Calculated properties

We ran r²SCAN+rVV10 on I41/amd BaCu2O2(112) on I4/mmm Ca4P2O(101) and found that its work of separation is 1.60 J m⁻², its d_min (film–substrate) is 2.19 angstrom and its interface dipole is 0.683 eV. We ran r2SCAN on a (110) slab of K3Sb2 in C2/c, monoclinic (6.4 Å film) and found that its average nearest-neighbour interatomic distance is 3.203 angstrom, its slab thickness between the outermost nuclei is 4.120 angstrom and its closest atom–atom distance is 2.892 angstrom. We ran r2SCAN on Y2Rh3Sb in P63/mmc and found that its real part of the dielectric function at 633 nm is 2.8 and its imaginary relative permittivity (2nk) at 633 nm is 27. We ran HSE06 on Ba3Cu2O6 in I4/mmm, tetragonal and found that its maximum absolute site-projected moment within Cu spheres is 0.86 μB and its maximum absolute site-projected moment within O spheres is 0.39 μB. When Re2Al in I4/mmm, tetragonal is calculated with r2SCAN, the plasma frequency ω_p is 4.86 eV, the root mean square (RMS) electron velocity on the Fermi surface is 5.27 ×10⁵ m/s, the ρ_0 × λ is 12.0 ×10⁻¹⁶ Ω m², the smallest intraband plasma frequency is 4.37 eV, the max. plasma freq. is 5.09 eV and the best-axis ρλ is 11.3 ×10⁻¹⁶ Ω m². When a (11-21) slab of hexagonal ScRuSi is calculated with r2SCAN, the DFT-r2SCAN adsorption energy of atomic hydrogen is -1.128 eV. When B2 ScRu in Pm-3m is calculated with PBEsol, the magnetic moment per atom is 0.00 μB/atom. We ran PBEsol on ScLiTe2 in R3m, rhombohedral and found that its electron effective mass is 0.67 m0.